Crystal	Space group	System	Functional	Remark	Lattice thermal conductivity within one 100 nm grain (a) [W/(m K)]	Lattice thermal conductivity within one 100 nm grain (b) [W/(m K)]	Lattice thermal conductivity within one 100 nm grain (c) [W/(m K)]
orthorhombic LaO₃Rh	-	for T = 600 K	DFT-r2SCAN	-	2.7	2.5	2.6
BaIrO₆Rh	No. 149	for T = 600 K	DFT-r2SCAN	-	2.5	2.5	0.94
LiBiPd2O4	P4/nmm	at 600 K	DFT-r2SCAN	-	4.7	4.7	1.9
As₄Hf₂Ni₂Pd₂Ti	No. 6	for T = 600 K	DFT-r2SCAN	metallic, and in good metals electrons carry most of the heat; the lattice part leaves out scattering by electrons, so may be too high	1.3	1.9	1.6
AlO₄V	No. 12	for T = 300 K	DFT-r2SCAN	-	7.8	12	5.8
O₉P₃Ru	No. 2	for T = 300 K	DFT-r2SCAN	-	4.1	3.8	3.9
La3BO3N2	Pnma	at 300 K	DFT-r2SCAN	-	1.9	3.3	1.9
KNdTe₄	No. 125	for T = 300 K	r²SCAN+rVV10	-	1.3	1.3	0.46
CrLiO₈W₂	No. 15	for T = 300 K	r²SCAN+U	-	3.4	2.7	5.6
O₆TiY₂Zn	No. 146	for T = 600 K	DFT-r2SCAN	-	2.5	2.5	2.1
Ba₃CuO₆Pt	No. 15	for T = 600 K	DFT-r2SCAN	-	2.3	1.5	2.3
Cu₃STe₃V	No. 160	for T = 600 K	DFT-r2SCAN	-	1.9	1.9	1.9
CaY2Te2Se2	P2/m	at 600 K	r²SCAN+rVV10	-	1.8	2.1	1.2
O₅Sb₂Sr₂	No. 62	for T = 600 K	DFT-r2SCAN	-	0.73	1.7	1.5
FeMn₂O₉Sr₃	No. 164	for T = 600 K	r²SCAN+U	metallic, and in good metals electrons carry most of the heat; the lattice part leaves out scattering by electrons, so may be too high	2.9	2.9	2.6
Ba₃MgNb₂O₉	No. 164	for T = 600 K	DFT-r2SCAN	-	2.5	2.5	2.2
GaHo₃S₆	No. 36	for T = 300 K	DFT-r2SCAN	-	2.0	1.6	2.1
CaMgSn	No. 189	for T = 600 K	DFT-r2SCAN	-	1.2	1.2	1.4
K2Se3	Cmc21	at 300 K	r²SCAN+rVV10	-	0.79	0.58	0.62
Se₈VW₃	No. 187	for T = 300 K	r²SCAN+rVV10	-	21	21	0.32
BO₄SrY	No. 62	for T = 600 K	DFT-r2SCAN	-	1.5	2.2	1.4
LaOPZn	No. 129	for T = 300 K	DFT-r2SCAN	-	7.3	7.3	1.7
InO₈P₂V	No. 12	for T = 300 K	r²SCAN+U	-	5.0	9.4	5.3
AsO₅Sb	No. 19	for T = 300 K	DFT-r2SCAN	-	5.7	2.3	3.0
Ba₂Fe₂LiN₃	No. 15	for T = 300 K	DFT-r2SCAN	-	2.8	2.1	2.4
Li4NCl	R-3m	at 300 K	DFT-r2SCAN	-	3.2	3.2	2.1
BaB4Se7	Pmn21	at 600 K	DFT-r2SCAN	-	1.1	1.6	1.7
Ba2Zr3S8	C2/m	at 300 K	r²SCAN+rVV10	-	1.4	1.5	2.0
K₄SbSe₈Y₃	No. 166	for T = 300 K	r²SCAN+rVV10	-	2.4	2.4	1.5
apatite-type Ba₅ClO₁₅Os₃	-	for T = 600 K	DFT-r2SCAN	-	0.55	0.55	0.65
AlF₃	No. 129	for T = 600 K	DFT-r2SCAN	-	3.3	3.3	3.0
MnNa₂O₄Si	No. 7	for T = 300 K	r²SCAN+U	-	3.4	2.5	3.5